DFT results

formula & symmetry & theory & formation energy [eV atom⁻¹] \\
\hline
AgRb$_2$Fr$_3$SbP & R3m & DFT-r2SCAN & -0.4 \\